{"formula": "Zr2Mn3Ge", "sg": "P63/mmc", "xc": "r2SCAN", "ρλ along the worst axis [×10⁻¹⁶ Ω m²]": 48.5}
{"formula": "MgNi6Al5", "sg": "Immm", "xc": "r2SCAN", "ε″ (interband, 0.5 eV)": 22, "ε″ (interband, 0.75 eV)": 5.9, "ε″ (interband, 1 eV)": 4.0, "ε″ (interband, 1.25 eV)": 5.5, "ε″ (interband, 1.5 eV)": 5.4, "ε″ (interband, 2 eV)": 7.5}
{"formula": "CrSbSe (001) surface", "sg": "P213", "case": "12.6 Å film", "xc": "r2SCAN", "surface energy γ [J/m2]": 0.71}
{"formula": "antiperovskite Y3TlC", "xc": "r2SCAN", "Y 4d orbital occupancy per atom": 1.9, "Tl 6s orbital occupancy per atom": 1.3, "occupied Tl 6s band center relative to the Fermi level [eV]": -6.53, "Tl 6p orbital occupancy per atom": 2.7, "occupied Tl 6p band center relative to the Fermi level [eV]": -1.22, "C 2p orbital occupancy per atom": 3.4}
{"formula": "Rb2K2CdP2 (11-20) surface", "sg": "R-3m", "case": "14.5 Å film", "xc": "r2SCAN+D3(BJ)", "surface energy γ [J/m2]": 0.36}
{"formula": "Ba5Sb8S17", "sg": "C2/c", "xc": "r2SCAN+rVV10", "nearest-neighbour Sb–S distance [Å]": 2.41, "nearest-neighbour Ba–S distance [Å]": 3.06}
{"formula": "Ba2C3", "sg": "C2/m", "xc": "HSE06", "theoretical energy band gap [eV]": 0.70}
{"formula": "Hf3P (010) surface", "sg": "Cmcm", "case": "5.1 Å film", "xc": "r2SCAN", "theoretical energy band gap [eV]": 0.00}
{"formula": "AlCrS3", "sg": "Cmc21", "xc": "r2SCAN+rVV10", "ΔHf [eV/atom]": -1.15}
{"formula": "C8H17N5O2", "sg": "P-1", "xc": "HSE06", "theoretical smallest direct band-gap energy Eg,dir [eV]": 5.30, "theoretical Eg (with SOC) [eV]": 5.23}
{"formula": "InGaAs2(100) [zincblende (110)] with a NbB(010) overlayer, coincidence cell 2", "xc": "r2SCAN+rVV10", "shortest distance across the interface [Å]": 2.39, "interface dipole [eV]": -0.874}
{"formula": "Co2NiAl", "sg": "P4/mmm", "xc": "PBEsol+DMFT", "maximum long-time d-shell magnetic moment in the paramagnetic phase [μ_B]": 0.719, "largest equal-time local magnetic moment of any d shell [μ_B]": 1.542}
{"formula": "BaRu2B2", "sg": "I4/mmm", "xc": "PBEsol", "logarithmic average phonon frequency ω_log [meV]": 16.3, "intrinsic London penetration depth [nm]": 110, "ξ0 (clean limit) [nm]": 53, "spread of SC gap Δ(k) over the FS [%]": 58, "λ × mean-squared phonon energy [meV²]": 504}
{"formula": "Bi3ScO6", "sg": "R-3", "case": "H_i", "xc": "HSE06", "(-/+) defect level above the top of the valence band [eV]": 2.62, "(-/+) defect level below the bottom of the conduction band [eV]": 0.84}
{"formula": "In2S2Te", "sg": "I41md", "xc": "PET-OMAD-S (machine-learned potential)", "ΔHf [eV/atom]": -0.45}
{"formula": "Sc4AgAl3", "sg": "P4/mmm", "xc": "r2SCAN", "lightness in the CIE L*a*b* color space": 80, "CIE 1976 a* coordinate": 0.00, "b* (CIELAB color)": 4, "C* value in CIELAB color space": 4}
{"formula": "Cs2KTlBi2", "sg": "Ibam", "xc": "r2SCAN+rVV10", "E_above_hull [meV/atom]": 3, "energy of cohesion [eV/atom]": 2.12, "D_calc [g/cc]": 5.72, "E_form (SOC) [eV/atom]": -0.487}
{"formula": "BaCa2Ag2", "sg": "P21/m", "xc": "r2SCAN", "electric field gradient Vzz at Ba [×10²¹ V/m²]": 4.38, "Ba-site field-gradient asymmetry parameter": 0.53, "size of the Ba NMR quadrupolar coupling CQ [MHz]": 25.0, "highest pure quadrupole resonance frequency of barium [MHz]": 13.1}
{"formula": "CuGaSnS4", "sg": "I-4", "xc": "HSE06", "theoretical smallest direct band-gap energy Eg,dir [eV]": 2.21, "theoretical Eg (with SOC) [eV]": 2.21, "D_calc [g/cc]": 4.04, "decomposition energy (negative if stable) [meV/atom]": 28}
{"formula": "La4RhPt", "sg": "C2/c", "xc": "r2SCAN", "density of states at the Fermi level [per eV per atom]": 1.01}
{"formula": "Sc4Rh2Pd3", "sg": "P-3m1", "xc": "r2SCAN", "real part of the relative permittivity at 633 nm": -2.3, "imaginary part of the dielectric function at 633 nm": 13}
{"formula": "Y3ScS6", "sg": "R-3", "xc": "r2SCAN", "nearest-neighbour Sc–S distance [Å]": 2.55, "nearest-neighbour Y–S distance [Å]": 2.70}
{"formula": "Mg3MnO4", "sg": "Pmmm", "xc": "r2SCAN+U", "ΔHf [eV/atom]": -2.76}
{"formula": "Na6Cu3Ti2GeO12", "sg": "C2/m", "xc": "r2SCANh", "remark": "the magnetic order is undecided", "magnetization M [Bohr magnetons per atom]": 0.12}
{"formula": "Hf14ZrNbO32", "sg": "P1", "case": "(101) surface", "xc": "r2SCAN", "surface energy γ [J/m2]": 1.53}
{"formula": "Gd(SH)3", "sg": "P63/m", "xc": "r2SCAN", "300 K effective density of valence-band states NV [cm⁻³]": 1.7e+19, "spacing between the uppermost valence band and the next one of like spin [eV]": 0.73, "absolute energy difference between the majority- and minority-spin VBMs [eV]": 0.01}
{"formula": "ZrGa2", "sg": "P6/mmm", "xc": "LDA", "wavenumber of the lowest-lying optical phonon at the Brillouin zone centre (negative if imaginary) [cm-1]": -32.25}
{"formula": "GdTmCl6", "sg": "C2", "xc": "r2SCAN+rVV10", "me* (DOS) [m_0]": 31, "effective DOS Nc (T = 300 K) [cm⁻³]": 4.3e+21, "energy of the next same-spin conduction band above the lowest conduction band [eV]": 0.04, "ΔE from CBM to opposite-spin CBM [eV]": 0.79, "hole effective mass [m_0]": 1.8, "in-plane hole mass [m_0]": 4.2}
{"formula": "ZrPd5Si", "sg": "P4/mmm", "xc": "r2SCAN", "bulk modulus B0 [GPa]": 183}
{"formula": "Cu2MnSnSeS3", "sg": "Cm", "xc": "r2SCAN", "bulk-to-shear modulus ratio": 2.81, "vl [km s⁻¹]": 4.67, "transverse elastic wave velocity vt [km s⁻¹]": 2.29, "vm [km s⁻¹]": 2.58, "θ_Debye [K]": 277, "minimum lattice thermal conductivity κ_min [W m-1 K-1]": 0.67}
{"formula": "PdSnTe3", "sg": "P21/m", "xc": "r2SCAN+rVV10", "ρλ along the worst axis [×10⁻¹⁶ Ω m²]": 38.5}
{"formula": "AgPdSn", "sg": "Pmc21", "case": "on the lattice of AgInSn", "xc": "PBEsol", "remark": "doubtful: a control may not isolate what it is meant to, or may not be quite as described", "electronic density of states near the Fermi level (within about 0.4 eV) [states/eV per atom]": 0.467, "direction-averaged Drude plasma frequency [eV]": 5.064, "⟨ρλ⟩ (orientational average) [10⁻¹⁶ Ω m²]": 13.46}